Crystal; Space group; Method; Result
CrFe3 intermetallic; Immm; r2SCAN; "EFG Vzz (Cr) 0.95 ×10²¹ V/m²; electric field gradient asymmetry η at the chromium nucleus 0.28; magnitude of the Cr quadrupole coupling constant 3.44 MHz; position of the highest-frequency peak in the chromium NQR spectrum 1.74 MHz"
Sr2Ir3InSn4 intermetallic; P-4m2; r2SCAN; "EFG Vzz (Sr) 3.39 ×10²¹ V/m²; electric field gradient asymmetry η at the strontium nucleus 0.35; magnitude of the Sr quadrupole coupling constant 25.0 MHz; position of the highest-frequency peak in the strontium NQR spectrum 4.12 MHz; EFG Vzz (In) -4.12 ×10²¹ V/m²; electric field gradient asymmetry η at the indium nucleus 0.00"
La6Cu5Al intermetallic; Cmmm; r2SCAN; "EFG Vzz (Al) 0.70 ×10²¹ V/m²; electric field gradient asymmetry η at the aluminum nucleus 0.92; magnitude of the Al quadrupole coupling constant 2.48 MHz; position of the highest-frequency peak in the aluminum NQR spectrum 0.665 MHz"
magnesium cadmium palladium fluoride MgCdPdF6; P-31c; r2SCAN; "EFG Vzz (Mg) 0.29 ×10²¹ V/m²; electric field gradient asymmetry η at the magnesium nucleus 0.00; magnitude of the Mg quadrupole coupling constant 1.40 MHz; position of the highest-frequency peak in the magnesium NQR spectrum 0.420 MHz; EFG Vzz (Cd) 0.98 ×10²¹ V/m²; electric field gradient asymmetry η at the cadmium nucleus 0.00"
V2O2H2BrCl; P3m1; r²SCAN+U+rVV10; "EFG Vzz (Br) 11.7 ×10²¹ V/m²; electric field gradient asymmetry η at the bromine nucleus 0.09; magnitude of the Br quadrupole coupling constant 87.1 MHz; position of the highest-frequency peak in the bromine NQR spectrum 43.6 MHz; EFG Vzz (Cl) 1.91 ×10²¹ V/m²; electric field gradient asymmetry η at the chlorine nucleus 0.26"
iron indium germanide Fe3InGe2; P6/mmm; r2SCAN; "EFG Vzz (Fe) -1.99 ×10²¹ V/m²; electric field gradient asymmetry η at the iron nucleus 0.16; EFG Vzz (In) 38.2 ×10²¹ V/m²; electric field gradient asymmetry η at the indium nucleus 0.00; magnitude of the In quadrupole coupling constant 712 MHz; position of the highest-frequency peak in the indium NQR spectrum 119 MHz"
BaKPS4; Pnma; r²SCAN+rVV10; "EFG Vzz (K) 1.29 ×10²¹ V/m²; electric field gradient asymmetry η at the potassium nucleus 0.94; magnitude of the K quadrupole coupling constant 1.88 MHz; position of the highest-frequency peak in the potassium NQR spectrum 1.07 MHz; EFG Vzz (Ba) -6.33 ×10²¹ V/m²; electric field gradient asymmetry η at the barium nucleus 0.38"
barium gallium aluminum silicide Ba3GaAlSi2; Imm2; r2SCAN; "EFG Vzz (Ga) -3.23 ×10²¹ V/m²; electric field gradient asymmetry η at the gallium nucleus 0.75; magnitude of the Ga quadrupole coupling constant 13.3 MHz; position of the highest-frequency peak in the gallium NQR spectrum 7.27 MHz; EFG Vzz (Al) 1.10 ×10²¹ V/m²; electric field gradient asymmetry η at the aluminum nucleus 0.48"
titanium vanadium carbide TiVC2; P6_3/mmc; r2SCAN; "EFG Vzz (Ti) 0.73 ×10²¹ V/m²; electric field gradient asymmetry η at the titanium nucleus 0.00; magnitude of the Ti quadrupole coupling constant 4.37 MHz; position of the highest-frequency peak in the titanium NQR spectrum 0.936 MHz; EFG Vzz (V) -2.47 ×10²¹ V/m²; electric field gradient asymmetry η at the vanadium nucleus 0.00"
vanadium cobalt silicide V12CoSi3; Pmmm; r2SCAN; "EFG Vzz (Co) 1.42 ×10²¹ V/m²; electric field gradient asymmetry η at the cobalt nucleus 0.48; magnitude of the Co quadrupole coupling constant 14.4 MHz; position of the highest-frequency peak in the cobalt NQR spectrum 3.01 MHz"
MnGeON; P4/nmm; r²SCAN+rVV10; "EFG Vzz (N) -0.06 ×10²¹ V/m²; electric field gradient asymmetry η at the nitrogen nucleus 0.00; magnitude of the N quadrupole coupling constant 0.029 MHz; position of the highest-frequency peak in the nitrogen NQR spectrum 0.022 MHz"
KSnBr3; Cmcm; r²SCAN+rVV10; "EFG Vzz (K) 0.29 ×10²¹ V/m²; electric field gradient asymmetry η at the potassium nucleus 0.62; magnitude of the K quadrupole coupling constant 0.426 MHz; position of the highest-frequency peak in the potassium NQR spectrum 0.226 MHz; EFG Vzz (Sn) -2.15 ×10²¹ V/m²; electric field gradient asymmetry η at the tin nucleus 0.59"
rubidium silver gold bromide RbAgAuBr6; P1; r²SCAN+rVV10; "EFG Vzz (Rb) -3.74 ×10²¹ V/m²; electric field gradient asymmetry η at the rubidium nucleus 0.30; magnitude of the Rb quadrupole coupling constant 12.1 MHz; position of the highest-frequency peak in the rubidium NQR spectrum 6.12 MHz"
C4H8Cl2CuN2O4; C2/c; r²SCAN+rVV10; "EFG Vzz (N) 4.20 ×10²¹ V/m²; electric field gradient asymmetry η at the nitrogen nucleus 0.22; magnitude of the N quadrupole coupling constant 2.07 MHz; position of the highest-frequency peak in the nitrogen NQR spectrum 1.67 MHz; EFG Vzz (Cu) -13.2 ×10²¹ V/m²; electric field gradient asymmetry η at the copper nucleus 0.21"
Zr2RuAg intermetallic; P4/mmm; r2SCAN; "EFG Vzz (Zr) 0.29 ×10²¹ V/m²; electric field gradient asymmetry η at the zirconium nucleus 0.00; magnitude of the Zr quadrupole coupling constant 1.23 MHz; position of the highest-frequency peak in the zirconium NQR spectrum 0.369 MHz; EFG Vzz (Ru) -0.61 ×10²¹ V/m²; electric field gradient asymmetry η at the ruthenium nucleus 0.00"
C24H22ClNO3; P1; r²SCAN+rVV10; "EFG Vzz (N) -10.7 ×10²¹ V/m²; electric field gradient asymmetry η at the nitrogen nucleus 0.12; magnitude of the N quadrupole coupling constant 5.30 MHz; position of the highest-frequency peak in the nitrogen NQR spectrum 4.14 MHz; EFG Vzz (Cl) 34.5 ×10²¹ V/m²; electric field gradient asymmetry η at the chlorine nucleus 0.14"
NbAu3Te2Se2; Cmm2; r²SCAN+rVV10; "EFG Vzz (Se) -12.9 ×10²¹ V/m²; electric field gradient asymmetry η at the selenium nucleus 0.03"
Hf5ZnBi3; P63/mcm; r2SCAN; "EFG Vzz (Zn) 1.46 ×10²¹ V/m²; electric field gradient asymmetry η at the zinc nucleus 0.00; magnitude of the Zn quadrupole coupling constant 4.30 MHz; position of the highest-frequency peak in the zinc NQR spectrum 1.29 MHz; EFG Vzz (Bi) -9.75 ×10²¹ V/m²; electric field gradient asymmetry η at the bismuth nucleus 0.31"
BiK2IO6; Fm-3m; r2SCAN; "EFG Vzz (K) 0.00 ×10²¹ V/m²; EFG Vzz (Bi) 0.00 ×10²¹ V/m²; EFG Vzz (I) 0.00 ×10²¹ V/m²; EFG Vzz (O) 16.6 ×10²¹ V/m²; electric field gradient asymmetry η at the oxygen nucleus 0.00; magnitude of the O quadrupole coupling constant 10.3 MHz"
La2Rh3Cu7 intermetallic; P2/m; r2SCAN; "EFG Vzz (La) 7.53 ×10²¹ V/m²; electric field gradient asymmetry η at the lanthanum nucleus 0.92; magnitude of the La quadrupole coupling constant 37.5 MHz; position of the highest-frequency peak in the lanthanum NQR spectrum 7.31 MHz"
ZnAl4As4Se; R3m; r2SCAN; "EFG Vzz (Zn) -4.68 ×10²¹ V/m²; electric field gradient asymmetry η at the zinc nucleus 0.00; magnitude of the Zn quadrupole coupling constant 13.8 MHz; position of the highest-frequency peak in the zinc NQR spectrum 4.14 MHz; EFG Vzz (Se) 4.41 ×10²¹ V/m²; electric field gradient asymmetry η at the selenium nucleus 0.00"
lithium zirconium tin selenide Li2ZrSnSe4; P2/m; r2SCAN; "EFG Vzz (Zr) -5.99 ×10²¹ V/m²; electric field gradient asymmetry η at the zirconium nucleus 0.04; magnitude of the Zr quadrupole coupling constant 25.5 MHz; position of the highest-frequency peak in the zirconium NQR spectrum 7.65 MHz; EFG Vzz (Sn) 2.21 ×10²¹ V/m²; electric field gradient asymmetry η at the tin nucleus 0.10"
dysprosium cobalt silicide DyCoSi2; Cmcm; r2SCAN; "EFG Vzz (Co) -0.64 ×10²¹ V/m²; electric field gradient asymmetry η at the cobalt nucleus 0.32; magnitude of the Co quadrupole coupling constant 6.50 MHz; position of the highest-frequency peak in the cobalt NQR spectrum 1.38 MHz"
potassium iron bromide K3Fe2Br8; P-1; r²SCAN+U+rVV10; "EFG Vzz (Fe) 10.6 ×10²¹ V/m²; electric field gradient asymmetry η at the iron nucleus 0.11"
scandium iron nickel carbide Sc2FeNiC; P4/mmm; r2SCAN; "EFG Vzz (Sc) -8.15 ×10²¹ V/m²; electric field gradient asymmetry η at the scandium nucleus 0.24; magnitude of the Sc quadrupole coupling constant 43.4 MHz; position of the highest-frequency peak in the scandium NQR spectrum 9.24 MHz; EFG Vzz (Fe) -11.7 ×10²¹ V/m²; electric field gradient asymmetry η at the iron nucleus 0.00"
chromium manganese carbide Cr2Mn3C2; C2/c; r2SCAN; "EFG Vzz (Cr) -4.75 ×10²¹ V/m²; electric field gradient asymmetry η at the chromium nucleus 0.51; magnitude of the Cr quadrupole coupling constant 17.2 MHz; position of the highest-frequency peak in the chromium NQR spectrum 8.98 MHz; EFG Vzz (C) 1.04 ×10²¹ V/m²; electric field gradient asymmetry η at the carbon nucleus 0.32"
Sc2Zn3In intermetallic; Fmmm; r2SCAN; "EFG Vzz (In) 12.1 ×10²¹ V/m²; electric field gradient asymmetry η at the indium nucleus 0.01; magnitude of the In quadrupole coupling constant 225 MHz; position of the highest-frequency peak in the indium NQR spectrum 37.5 MHz"
manganese boride Mn3B; Cmcm; r2SCAN; "EFG Vzz (B) -0.37 ×10²¹ V/m²; electric field gradient asymmetry η at the boron nucleus 0.72; magnitude of the B quadrupole coupling constant 0.365 MHz; position of the highest-frequency peak in the boron NQR spectrum 0.197 MHz"
lithium indium tin oxide LiInSnO4; Imma; r2SCAN; "EFG Vzz (Li) 0.055 ×10²¹ V/m²; electric field gradient asymmetry η at the lithium nucleus 0.90; magnitude of the Li quadrupole coupling constant 0.053 MHz; position of the highest-frequency peak in the lithium NQR spectrum 0.030 MHz; EFG Vzz (In) -7.03 ×10²¹ V/m²; electric field gradient asymmetry η at the indium nucleus 0.91"
Sr2Ni5Zn12; R-3m; r2SCAN; "EFG Vzz (Sr) 2.18 ×10²¹ V/m²; electric field gradient asymmetry η at the strontium nucleus 0.00; magnitude of the Sr quadrupole coupling constant 16.1 MHz; position of the highest-frequency peak in the strontium NQR spectrum 2.68 MHz"
GaCoIO6; P-31c; r2SCAN; "EFG Vzz (O) 13.6 ×10²¹ V/m²; electric field gradient asymmetry η at the oxygen nucleus 0.80; magnitude of the O quadrupole coupling constant 8.44 MHz; position of the highest-frequency peak in the oxygen NQR spectrum 2.31 MHz"
C9H18ClNO2; P21; r²SCAN+rVV10; "EFG Vzz (N) 2.09 ×10²¹ V/m²; electric field gradient asymmetry η at the nitrogen nucleus 0.04; magnitude of the N quadrupole coupling constant 1.03 MHz; position of the highest-frequency peak in the nitrogen NQR spectrum 0.783 MHz; EFG Vzz (Cl) -2.83 ×10²¹ V/m²; electric field gradient asymmetry η at the chlorine nucleus 0.03"